Q: What does r2SCAN give for V2WMn3 (P4/mmm)?
A: The states at the Fermi level per eV per atom of its element (V 3d) is 0.43, the states at the Fermi level per eV per atom of its element (W 5d) is 0.99 and the states at the Fermi level per eV per atom of its element (Mn 3d) is 0.52.

Q: What does r2SCAN give for YAgSn2 (P4/mmm)?
A: The states at the Fermi level per eV per atom of its element (Y 4d) is 0.54, the states at the Fermi level per eV per atom of its element (Ag 4d) is 0.056, the states at the Fermi level per eV per atom of its element (Sn 5s) is 0.067 and the states at the Fermi level per eV per atom of its element (Sn 5p) is 0.38.

Task: estimate the r2SCAN result for Fe1 Y2 Zn1 (No. 123).
Answer: states at the Fermi level per eV per atom of its element (Y 4d) 0.82, states at the Fermi level per eV per atom of its element (Fe 3d) 1.37 and states at the Fermi level per eV per atom of its element (Zn 3d) 0.014

Task: estimate the r2SCAN result for Ti12PtSn3 (Pmmm).
Answer: states at the Fermi level per eV per atom of its element (Ti 3d) 0.88, states at the Fermi level per eV per atom of its element (Pt 5d) 0.10, states at the Fermi level per eV per atom of its element (Sn 5s) 0.012 and states at the Fermi level per eV per atom of its element (Sn 5p) 0.13

Task: estimate the r2SCAN+U+rVV10 result for F2 Ni1 Te1 (No. 166).
Answer: states at the Fermi level per eV per atom of its element (Ni 3d) 0.002, states at the Fermi level per eV per atom of its element (Te 5s) 0.021, states at the Fermi level per eV per atom of its element (Te 5p) 0.87 and states at the Fermi level per eV per atom of its element (F 2p) 0.002

Q: What does r2SCAN give for Ba2 In2 Mg1 Sr1 (No. 26)?
A: The states at the Fermi level per eV per atom of its element (Ba 5d) is 1.05, the states at the Fermi level per eV per atom of its element (Sr 4d) is 0.80, the states at the Fermi level per eV per atom of its element (In 5s) is 0.042 and the states at the Fermi level per eV per atom of its element (In 5p) is 1.43.

Q: What does r2SCAN give for La1 Mg1 Sc1 Zn1 (No. 99)?
A: The states at the Fermi level per eV per atom of its element (La 5d) is 1.22, the states at the Fermi level per eV per atom of its element (La 4f) is 0.13, the states at the Fermi level per eV per atom of its element (Sc 3d) is 1.25 and the states at the Fermi level per eV per atom of its element (Zn 3d) is 0.019.

Q: What does r2SCAN give for Al3 C1 Ni9 (No. 123)?
A: The states at the Fermi level per eV per atom of its element (Ni 3d) is 0.66, the states at the Fermi level per eV per atom of its element (Al 3p) is 0.17 and the states at the Fermi level per eV per atom of its element (C 2p) is 0.47.

Q: What does r2SCAN give for LaBi2O4Se (P4/mmm)?
A: The states at the Fermi level per eV per atom of its element (La 5d) is 0.015, the states at the Fermi level per eV per atom of its element (La 4f) is 0.008, the states at the Fermi level per eV per atom of its element (Bi 6s) is 0.060, the states at the Fermi level per eV per atom of its element (Bi 6p) is 0.033, the states at the Fermi level per eV per atom of its element (O 2p) is 0.071 and the states at the Fermi level per eV per atom of its element (Se 4p) is 0.90.

Task: estimate the r2SCAN result for Ag2 Al1 Ga1 La4 (No. 166).
Answer: states at the Fermi level per eV per atom of its element (La 5d) 1.17, states at the Fermi level per eV per atom of its element (La 4f) 0.090, states at the Fermi level per eV per atom of its element (Ag 4d) 0.11, states at the Fermi level per eV per atom of its element (Ga 4s) 0.021, states at the Fermi level per eV per atom of its element (Ga 4p) 0.69 and states at the Fermi level per eV per atom of its element (Al 3p) 0.66

Q: What does r2SCAN give for YRuGeSi (P21/m)?
A: The states at the Fermi level per eV per atom of its element (Y 4d) is 0.49, the states at the Fermi level per eV per atom of its element (Ru 4d) is 0.37, the states at the Fermi level per eV per atom of its element (Ge 4s) is 0.024, the states at the Fermi level per eV per atom of its element (Ge 4p) is 0.18 and the states at the Fermi level per eV per atom of its element (Si 3p) is 0.16.

Task: estimate the r2SCAN result for IrP4 (P21/c).
Answer: states at the Fermi level per eV per atom of its element (Ir 5d) 0.18 and states at the Fermi level per eV per atom of its element (P 3p) 0.083